Cu2CdSnTe2S2 [Fmm2], (112) surface | r2SCAN meta-GGA (remark: on the Cu2SnTe2S side of (112), nearest to Cd and S) | barrier to splitting gaseous H2 in r2SCAN: 0.68 eV | transition-state energy for splitting H2 in r2SCAN: 0.68 eV | energy of H2's fragments side by side in r2SCAN: 0.32 eV